Simulation summary

At the DFT-PBEsol level, BaAgCdGe2 in F222, No. 22 (remark: doubtful: it relaxed to a cell whose proportions differ from the given one's by over 8%) shows a conventional cell volume (20 atoms) of 461.9 Å³ and a volume per atom of 23.09 Å³.
At the MACE-MPA-0 (machine-learned potential) level, FeTi2S2Se2 in C2/m, No. 12 shows a conventional cell volume of 243.2 Å³, a number of formula units Z of 2 and a volume per atom of 17.37 Å³.
According to DFT-r2SCAN, graphitic zinc oxide has a conventional cell volume of 45.27 Å³, a number of formula units Z of 2 and a volume per atom of 11.32 Å³.
At the DFT-r2SCAN level, HfZrTaN3 in C2/c, No. 15 shows a conventional cell volume (24 atoms) of 273.2 Å³.
According to DFT-PBEsol, Mo3Ni2 in C2/m, No. 12 has a conventional cell volume (Z = 2) of 132.6 Å³.
According to DFT-r2SCAN, rock-salt indium nitride has a conventional cell volume (8 atoms) of 100.9 Å³.
According to DFT-r2SCAN, NdW2O7 in Cmcm has a conventional cell volume (Z = 4) of 504.8 Å³.
At the revPBE level, orthorhombic dinickel silicide shows a conventional cell volume (Z = 4) of 134.8 Å³.
According to DFT-r2SCAN, TlPo2O6 in Immm, No. 71 has a conventional cell volume (Z = 2) of 236.3 Å³.
According to DFT-r2SCAN, Pt3CuAu2 in P-3m1 has a conventional cell volume of 92.58 Å³ and a number of atoms in the cell of 6.
At the DFT-PBEsol level, Mg2InN in R-3m, No. 166 shows a conventional cell volume (hexagonal axes, Z = 3) of 201.6 Å³ and a volume per atom of 16.80 Å³.
According to optB88-vdW, Al2Y in I4/mmm, No. 139 has a conventional cell volume of 129.4 Å³ and a number of formula units Z of 2.
According to PET-OMAD-S (machine-learned potential), In4GaAlAs2P4 in Cm, No. 8 has a conventional cell volume (Z = 2) of 587.3 Å³.
At the DFT-HSE06 level, perovskite lanthanum rhodate shows a conventional cell volume (20 atoms) of 247.2 Å³.
According to DFT (LDA), RbLiZrF6 in P312, No. 149 has a conventional cell volume of 141.7 Å³ and a number of atoms in the cell of 9.
At the BEEF-vdW level, Cu4BeZnGe2Se6Te2 in Pm, No. 6 shows a conventional cell volume of 378.6 Å³, a number of atoms in the cell of 16 and a volume per atom of 23.66 Å³.
According to Stillinger-Weber (force field), Hg2STe in P3m1 has a conventional cell volume of 116.0 Å³ and a number of formula units Z of 1.
According to DFT-PBE, Ga6PNAs4 in Cm, No. 8 has a conventional cell volume (Z = 2) of 503.7 Å³.
At the LAK level, Ga2AlB2Sb5 in R3m shows a conventional cell volume (hexagonal axes) of 776.4 Å³ and a number of formula units Z of 3.
At the DFT-r2SCAN level, Zr2ZnN in Cmcm, No. 63 shows a conventional cell volume (Z = 4) of 249.6 Å³.
According to r2SCAN+rVV10, Cs2Ag2PdBr6 in C2/m has a conventional cell volume of 698.9 Å³, a number of atoms in the cell of 22 and a volume per atom of 31.77 Å³.
At the PET-OMat-S (machine-learned potential) level, cotunnite-type TiO2 in Pnma shows a conventional cell volume of 104.4 Å³ and a number of formula units Z of 4.
At the r2SCAN+rVV10 level, Mo3GaB3 in Cmcm, No. 63 shows a conventional cell volume of 302.1 Å³ and a number of formula units Z of 4.
According to DFT (LDA), RbGaCuAs2 in P-4m2, No. 115 has a conventional cell volume of 124.8 Å³ and a number of atoms in the cell of 5.